First-principles data

* Ca$_{3}$ScIn$_{4}$ (P4/mmm): r2SCAN absorption cross section per particle volume (C$_{abs}$/V) for a small sphere immersed in water, 400 to 700 nm 20 μm²/μm³, absorption cross section per particle volume (C$_{abs}$/V) for a small sphere immersed in water, 700 to 1350 nm 6.5 μm²/μm³
* V2WCr3 (Cmmm): r2SCAN absorption cross section per particle volume (C$_{abs}$/V) for a small sphere immersed in water, 400 to 700 nm 7.2 μm²/μm³, absorption cross section per particle volume (C$_{abs}$/V) for a small sphere immersed in water, 700 to 1350 nm 5.1 μm²/μm³
* Sr2Pd4Sn3Bi (P-4m2): r2SCAN absorption cross section per particle volume (C$_{abs}$/V) for a small sphere immersed in water, 400 to 700 nm 34 μm²/μm³, absorption cross section per particle volume (C$_{abs}$/V) for a small sphere immersed in water, 700 to 1350 nm 4.3 μm²/μm³
* Ti$_{6}$CN$_{5}$ (C2/m): r2SCAN absorption cross section per particle volume (C$_{abs}$/V) for a small sphere immersed in water, 400 to 700 nm 33 μm²/μm³, absorption cross section per particle volume (C$_{abs}$/V) for a small sphere immersed in water, 700 to 1350 nm 3.1 μm²/μm³
* MgRh$_{3}$B (Pm$\bar{3}$m): r2SCAN absorption cross section per particle volume (C$_{abs}$/V) for a small sphere immersed in water, 400 to 700 nm 13 μm²/μm³, absorption cross section per particle volume (C$_{abs}$/V) for a small sphere immersed in water, 700 to 1350 nm 5.8 μm²/μm³
* Ca$_{2}$Pd$_{2}$Ga (Immm): r2SCAN absorption cross section per particle volume (C$_{abs}$/V) for a small sphere immersed in water, 400 to 700 nm 31 μm²/μm³, absorption cross section per particle volume (C$_{abs}$/V) for a small sphere immersed in water, 700 to 1350 nm 6.6 μm²/μm³
* Hf$_{2}$NiP$_{2}$ (P6$_{3}$/mmc): r2SCAN absorption cross section per particle volume (C$_{abs}$/V) for a small sphere immersed in water, 400 to 700 nm 14 μm²/μm³, absorption cross section per particle volume (C$_{abs}$/V) for a small sphere immersed in water, 700 to 1350 nm 4.5 μm²/μm³
* ZrTiAl (P6$_{3}$/mmc): r2SCAN absorption cross section per particle volume (C$_{abs}$/V) for a small sphere immersed in water, 400 to 700 nm 13 μm²/μm³, absorption cross section per particle volume (C$_{abs}$/V) for a small sphere immersed in water, 700 to 1350 nm 4.7 μm²/μm³
* LiCrAsO (Pmma): r2SCAN absorption cross section per particle volume (C$_{abs}$/V) for a small sphere immersed in water, 400 to 700 nm 8.6 μm²/μm³, absorption cross section per particle volume (C$_{abs}$/V) for a small sphere immersed in water, 700 to 1350 nm 4.6 μm²/μm³
* TiRhPtSn (I$\bar{4}$m2): r2SCAN absorption cross section per particle volume (C$_{abs}$/V) for a small sphere immersed in water, 400 to 700 nm 9.8 μm²/μm³, absorption cross section per particle volume (C$_{abs}$/V) for a small sphere immersed in water, 700 to 1350 nm 4.5 μm²/μm³
* vanadium (V) (Fd$\bar{3}$m): r2SCAN absorption cross section per particle volume (C$_{abs}$/V) for a small sphere immersed in water, 400 to 700 nm 10 μm²/μm³, absorption cross section per particle volume (C$_{abs}$/V) for a small sphere immersed in water, 700 to 1350 nm 2.5 μm²/μm³
* LaScNi$_{2}$ (Amm2): r2SCAN absorption cross section per particle volume (C$_{abs}$/V) for a small sphere immersed in water, 400 to 700 nm 15 μm²/μm³, absorption cross section per particle volume (C$_{abs}$/V) for a small sphere immersed in water, 700 to 1350 nm 5.9 μm²/μm³
* V3ZnN (Cmcm): r2SCAN absorption cross section per particle volume (C$_{abs}$/V) for a small sphere immersed in water, 400 to 700 nm 12 μm²/μm³, absorption cross section per particle volume (C$_{abs}$/V) for a small sphere immersed in water, 700 to 1350 nm 4.2 μm²/μm³
* Ti4Mn (I4/m): r2SCAN absorption cross section per particle volume (C$_{abs}$/V) for a small sphere immersed in water, 400 to 700 nm 9.7 μm²/μm³, absorption cross section per particle volume (C$_{abs}$/V) for a small sphere immersed in water, 700 to 1350 nm 4.8 μm²/μm³
* SrRh$_{3}$C (Pm$\bar{3}$m): r2SCAN absorption cross section per particle volume (C$_{abs}$/V) for a small sphere immersed in water, 400 to 700 nm 16 μm²/μm³, absorption cross section per particle volume (C$_{abs}$/V) for a small sphere immersed in water, 700 to 1350 nm 4.1 μm²/μm³
* Sb4As3 (R-3m): r²SCAN+rVV10 absorption cross section per particle volume (C$_{abs}$/V) for a small sphere immersed in water, 400 to 700 nm 8.0 μm²/μm³, absorption cross section per particle volume (C$_{abs}$/V) for a small sphere immersed in water, 700 to 1350 nm 2.6 μm²/μm³
* LaY$_{2}$Al$_{2}$ (P4/mbm): r2SCAN absorption cross section per particle volume (C$_{abs}$/V) for a small sphere immersed in water, 400 to 700 nm 22 μm²/μm³, absorption cross section per particle volume (C$_{abs}$/V) for a small sphere immersed in water, 700 to 1350 nm 6.1 μm²/μm³
* ScSnTe3 (P21/m): r²SCAN+rVV10 absorption cross section per particle volume (C$_{abs}$/V) for a small sphere immersed in water, 400 to 700 nm 9.0 μm²/μm³, absorption cross section per particle volume (C$_{abs}$/V) for a small sphere immersed in water, 700 to 1350 nm 4.2 μm²/μm³
* Mg$_{6}$PdZn (I4/mmm): r2SCAN absorption cross section per particle volume (C$_{abs}$/V) for a small sphere immersed in water, 400 to 700 nm 8.5 μm²/μm³, absorption cross section per particle volume (C$_{abs}$/V) for a small sphere immersed in water, 700 to 1350 nm 2.5 μm²/μm³
* Nb2Ga3 (Fdd2): r2SCAN absorption cross section per particle volume (C$_{abs}$/V) for a small sphere immersed in water, 400 to 700 nm 12 μm²/μm³, absorption cross section per particle volume (C$_{abs}$/V) for a small sphere immersed in water, 700 to 1350 nm 5.6 μm²/μm³
* ScPdP (Pnma): r2SCAN absorption cross section per particle volume (C$_{abs}$/V) for a small sphere immersed in water, 400 to 700 nm 11 μm²/μm³, absorption cross section per particle volume (C$_{abs}$/V) for a small sphere immersed in water, 700 to 1350 nm 2.8 μm²/μm³
* Li$_{2}$CuAs (P6$_{3}$/mmc): r2SCAN absorption cross section per particle volume (C$_{abs}$/V) for a small sphere immersed in water, 400 to 700 nm 5.9 μm²/μm³, absorption cross section per particle volume (C$_{abs}$/V) for a small sphere immersed in water, 700 to 1350 nm 0.93 μm²/μm³
* LaSn$_{2}$Se$_{4}$ (Cmcm): r²SCAN+rVV10 absorption cross section per particle volume (C$_{abs}$/V) for a small sphere immersed in water, 400 to 700 nm 8.8 μm²/μm³, absorption cross section per particle volume (C$_{abs}$/V) for a small sphere immersed in water, 700 to 1350 nm 2.3 μm²/μm³
* Ti2CrCoIr2Ga2 (P-4m2): r2SCAN absorption cross section per particle volume (C$_{abs}$/V) for a small sphere immersed in water, 400 to 700 nm 6.9 μm²/μm³, absorption cross section per particle volume (C$_{abs}$/V) for a small sphere immersed in water, 700 to 1350 nm 2.8 μm²/μm³